{"formula": "LaLuZrGa2", "sg": "I-4m2", "case": "at 2 GPa", "xc": "HSE06", "lowest optical phonon at the zone centre (negative if imaginary) [cm⁻¹]": 87.96}
{"formula": "monoclinic Ge7C", "sg": "Pm", "xc": "HSE12s", "lowest optical phonon at the zone centre (negative if imaginary) [cm⁻¹]": 58.15}
{"formula": "orthorhombic Nb-Ru-Co compound Nb3Ru5Co4", "sg": "Pmmm", "xc": "GGA-PBEsol", "lowest optical phonon at the zone centre (negative if imaginary) [cm⁻¹]": 107.5}
{"formula": "L12 Cu3Pt", "xc": "MEAM (force field)", "lowest optical phonon at the zone centre (negative if imaginary) [cm⁻¹]": 108.0}
{"formula": "cubic francium bismuth nitride FrBiN2", "sg": "Fd-3m", "case": "at the lattice parameters of FrNbN2", "xc": "PET-MAD-S 1.6 (machine-learned potential)", "lowest optical phonon at the zone centre (negative if imaginary) [cm⁻¹]": -340.9}
{"formula": "monoclinic CaGe4O9", "sg": "C2", "case": "+1% (010) biaxial strain", "xc": "GGA-PBEsol", "lowest optical phonon at the zone centre (negative if imaginary) [cm⁻¹]": 88.53, "mean electronic relative permittivity": 3.608, "long-wavelength refractive index (mean over directions)": 1.900}
{"formula": "cubic zirconium indium carbide Zr3InC", "sg": "Pm-3m", "xc": "PET-MAD-S 1.6 (machine-learned potential)", "lowest optical phonon at the zone centre (negative if imaginary) [cm⁻¹]": 128.8}
{"formula": "rhombohedral CuSbS2", "sg": "R3m", "xc": "MACE-MPA-0 (machine-learned potential)", "lowest optical phonon at the zone centre (negative if imaginary) [cm⁻¹]": 17.80}
{"formula": "triclinic WCuO4", "sg": "P-1", "xc": "r²SCAN", "remark": "not the ground state", "lowest optical phonon at the zone centre (negative if imaginary) [cm⁻¹]": 94.04}
{"formula": "tetragonal CuNa2AsS4", "sg": "I-42m", "xc": "HSE06", "lowest optical phonon at the zone centre (negative if imaginary) [cm⁻¹]": 69.32}
{"formula": "tetragonal Zn4SSe2Te", "sg": "P-4m2", "xc": "PET-OMat-S (machine-learned potential)", "lowest optical phonon at the zone centre (negative if imaginary) [cm⁻¹]": 49.52}
{"formula": "Na2La4Ta2S11O", "sg": "P1", "case": "at 6 GPa", "xc": "GGA-PBEsol", "lowest optical phonon at the zone centre (negative if imaginary) [cm⁻¹]": 46.51}
{"formula": "hexagonal Ba-Pt-Zn compound BaPtZn", "sg": "P6_3/mmc", "xc": "HSE06", "lowest optical phonon at the zone centre (negative if imaginary) [cm⁻¹]": 47.64}
{"formula": "trigonal Pt-Ni compound Pt7Ni2", "sg": "P-31m", "case": "+2.4% biaxial strain parallel to (11-20), zero out-of-plane strain", "xc": "GGA-PBEsol", "lowest optical phonon at the zone centre (negative if imaginary) [cm⁻¹]": 56.51}
{"formula": "La2GeSi", "sg": "Pmc21", "xc": "MACE-MPA-0 (machine-learned potential)", "lowest optical phonon at the zone centre (negative if imaginary) [cm⁻¹]": 71.45}